r2SCAN meta-GGA gives tetragonal Pr8CoV3O32As4 in I-42m, no. 121 a conventional cell volume of 1406 Å³ and a number of formula units Z of 2.
PET-OMat-S (machine-learned potential) gives monoclinic GaAl2As2Bi in Cm, no. 8 a volume of the unit cell (12 atoms) of 319.0 Å³.
PBE+U gives AgNiSiO4 in P212121 a cell volume (Z = 4) of 398.4 Å³.
GGA-PBE gives orthorhombic GaInS3 in Cmc21, no. 36 a volume of the unit cell of 508.6 Å³ and a number of formula units Z of 4.
GGA-PBEsol gives Si2Sb3AsO14 in P3 a unit cell volume of 291.1 Å³ and a number of formula units Z of 1.
MACE-MPA-0 (machine-learned potential) gives tetragonal Cu2ScGdO2Te2 in P4mm, no. 99 a conventional cell volume (8 atoms) of 146.3 Å³ and a volume per atom of 18.29 Å³.
r2SCAN meta-GGA gives Ti4Nb2In2C in I4/mmm a conventional cell volume (18 atoms) of 299.2 Å³.
LAK gives tetragonal Tl2AuTi in P4/mmm, no. 123 a unit cell volume of 89.55 Å³, a number of formula units Z of 1 and a volume per atom of 22.39 Å³.
GGA-PBEsol predicts that orthorhombic V2WNbGe8 in Pmmm, no. 47 has a unit cell volume (Z = 1) of 178.7 Å³.
r2SCAN meta-GGA predicts that orthorhombic Ti2HfC in Cmmm, no. 65 has a unit cell volume of 124.9 Å³ and a number of formula units Z of 2.
PET-OMAD-S (machine-learned potential) predicts that cubic TiHf3CN3 in Pm-3m, no. 221 has a cell volume V (Z = 1) of 89.25 Å³.
r2SCAN+rVV10 gives monoclinic Hg2S3O4 in P21/m, no. 11 a unit-cell volume (18 atoms) of 287.1 Å³.